Computed values

| crystal | symmetry | theory | remark | result |
|---|---|---|---|---|
| Mn$_2$Zr Laves phase | - | PBEsol | doubtful; other calculations of this phase find no net moment | magnetic moment per formula unit 0.99 μB |
| FeZn | Pm$\bar{3}$m, no. 221 | optB88-vdW | another spin order may be lower | total magnetic moment per formula unit 2.02 μB |
| AlAs$_3$CdSi | Cc, no. 9 | HSEsol | - | magnetic moment per formula unit 0.00 μB |
| Cu$_3$O$_{16}$V$_8$Zn | C2, no. 5 | r2SCAN | another spin order may be lower | total magnetic moment 0.8 μB/formula unit |
| Br$_6$InRbSr$_2$ | P2$_1$/m, no. 11 | r2SCAN+rVV10 | - | magnetic moment 0.00 μB per formula unit |
| Fe$_4$NiPt$_4$ | I4/mmm, no. 139 | HISS | - | magnetic moment 14.76 μB/formula unit |
| scandium aluminate | R3m, no. 160 | r2SCAN | - | net magnetic moment 0.00 μB per formula unit |
| AuCO$_3$Rb | Cmmm, no. 65 | HSE06+D3 | - | magnetic moment 0.00 μB/formula unit |